DFT results

Calculations on TaCrAl (Amm2) with r2SCAN meta-GGA yield a states at the Fermi level of 0.56 per eV per atom. With r2SCAN+rVV10, we obtain for SrSn$_{2}$Te$_{4}$ (Cmcm) an interband ε2 (0.5 eV) of 22, an interband ε2 (0.75 eV) of 51, an interband ε2 (1 eV) of 21, an interband ε2 (1.25 eV) of 15, an interband ε2 (1.5 eV) of 15 and an interband ε2 (2 eV) of 16.